{"compound": "tetragonal SrMg₈Ag₄", "space_group": "I4/mmm, No. 139", "method": "r2SCAN", "real permittivity ε′ at 633 nm": -16, "imaginary part of the dielectric function at 633 nm": 8.3}
{"compound": "hexagonal Ta₄CN₃", "space_group": "P-6m2, No. 187", "system": "(11-20) face, 7.4 Å thick layer", "method": "vdW-DF2", "remark": "doubtful: it includes the strain energy of another functional's geometry", "E_surf [J m-2]": 2.6}
{"compound": "monoclinic C₈H₁₂N₂O₃", "space_group": "P2₁, No. 4", "method": "r²SCAN+rVV10 shifted to the HSE06 gap", "refractive index at 589 nm at 35° to the c axis": 1.61, "refractive index along the b axis at 589 nm": 1.67, "refractive index at 589 nm in a direction 25° from the a axis": 1.70}
{"compound": "SrNiRuGe2", "space_group": "I-4m2", "method": "HSE06", "elastic modulus C33 [GPa]": 88.91, "elastic modulus C44 [GPa]": 66.89, "VRH Poisson's ratio": 0.212, "longitudinal wave velocity of the polycrystalline aggregate [km s⁻¹]": 4.806, "isotropic aggregate V_S [km s⁻¹]": 2.906, "Debye characteristic temperature from elastic data [K]": 362.4}